Calculated properties

Compound & Space group & Method & Result \\
\hline
manganese nitride MnN & No. 139 & hybrid DFT (HSE06) & unit-cell volume (Z = 2) 37.68 Å³ \\
magnesium chromium gallium oxide Mg2CrGaO5 & No. 194 & PBE+U & unit-cell volume (18 atoms) 203.4 Å³ \\
Mn-Co-Fe-Ni compound MnCoFeNi5 & No. 123 & PET-OMat-S (machine-learned potential) & unit-cell volume 88.75 Å³; number of atoms in the cell 8; volume per atom 11.09 Å³ \\
strontium cadmium silicide Sr4CdSi7 & No. 146 & DFT (r2SCAN) & unit-cell volume (hexagonal axes, Z = 3) 877.0 Å³ \\